orthorhombic Mg5WRh6 (space group Immm, #71)
functional: DFT-r2SCAN
elastic constant (C11): 262 GPa
elastic constant (C12): 99.7 GPa
elastic constant (C13): 82.1 GPa
elastic constant (C22): 221 GPa
elastic constant (C23): 102 GPa
elastic constant (C33): 257 GPa

Y4MgSe7 (space group Cm)
functional: r2SCAN+rVV10
distance to the next valence band: 0.30 eV

L12 Mn3Ir (space group Pm-3m), at 300 K
functional: DFT-r2SCAN
remark: These force constants put the top of the spectrum at 283 cm⁻¹, where frozen waves give 303, so the fit is doubtful; metallic, and in good metals electrons carry most of the heat; the lattice part leaves out scattering by electrons, so may be too high
lattice thermal conductivity: 12 W/(m K)
isotopically pure lattice thermal conductivity: 12 W/(m K)
lattice thermal conductivity in 100 nm grains: 9.0 W/(m K)
lattice thermal diffusivity: 4.3 mm²/s
isochoric heat capacity: 2.78 MJ/(m³ K)
heat capacity weighted anharmonic linewidth percent of frequency: 0.83

P3221 SiO2(10-10) on I-42d AgInS2(101)
functional: r2SCAN+rVV10
shortest distance across: 1.98 Å

GaAl3N4 (space group P-43m), Nd on Ga's site
functional: r2SCAN with HSE06 band edges
zero phonon line (electron capture at charge +1): 3.78 eV
relaxation energy (electron capture at charge +1): 0.67 eV
mean phonon energy (electron capture at charge +1): 70 meV
lower bound on the Huang Rhys factor (electron capture at charge +1): 9.6
classical barrier to nonradiative capture (electron capture at charge +1): 3.62 eV
emission peak if radiative (electron capture at charge +1): 3.11 eV

double perovskite Ba2MgTeO6
functional: DFT (LDA)
remark: doubtful: it includes the strain energy of another functional's geometry
formation energy: -2.7 eV/atom

monoclinic SrPd(SeO3)2 (space group C2/c, #15)
functional: DFT-r2SCAN
r2SCAN gap without the coupling: 1.89 eV

monoclinic Ba4La2RuSbO12 (space group C2/m, #12), at 300 K
functional: DFT-r2SCAN
median free path (heat carriers): 2.5 nm
median speed (heat carriers): 2.2 km/s
median lifetime (heat carriers): 1.7 ps

tetragonal CuHg2AlS4 (space group I-42m, #121), temperature: 300
functional: r2SCAN+rVV10
lattice thermal conductivity along c at 300 K by the Boltzmann equation in r2SCAN: 0.52 W/(m K)

orthorhombic Ti3Ir2NiIn2Al (010) surface (space group Amm2, #38), 19.0 Å film
functional: DFT-PBEsol
surface energy: 2.0 J/m2

Mn2Co2RhIrAl2 (space group P-4m2)
functional: DFT-r2SCAN
reflectance (450 nm): 50 %
reflectance (550 nm): 49 %
reflectance (633 nm): 47 %
reflectance (650 nm): 47 %

tetragonal PtCu4Au4 (space group I4/mmm, #139)
functional: DFT-r2SCAN
field gradient Vzz (Cu): -0.91 ×10²¹ V/m²
field gradient's asymmetry (Cu): 0.10
quadrupole coupling size (Cu): 4.84 MHz
highest NQR line (Cu): 2.42 MHz

tetragonal CuInSiSe4 (space group I-4, #82), at 600 K
functional: r2SCAN+rVV10
median free path (heat carriers): 46 nm
median speed (heat carriers): 2.0 km/s
median lifetime (heat carriers): 19 ps

orthorhombic ZrTi2Ni (space group Cmcm, #63)
functional: DFT-r2SCAN
width of hyperbolic range: 0.00 eV
mean interband ε2 from 800 to 2500 nm: 39

hexagonal Y3Pd2PtSn3 (space group P-62m, #189)
functional: DFT-r2SCAN
electrons per atom (filled shells, Sn 5s): 1.3
band centre from the Fermi level (filled shells, Sn 5s): -7.90 eV
electrons per atom (filled shells, Sn 5p): 2.9
band centre from the Fermi level (filled shells, Sn 5p): -2.97 eV

tetragonal MnIr4Ga3 (space group I4/mmm, #139)
functional: DFT-r2SCAN
shear modulus: 99.6 GPa
Young's modulus: 263 GPa
Poisson ratio: 0.32
density: 15.5 g/cm³
hydrostatic bulk modulus: 241 GPa
universal anisotropy index: 0.15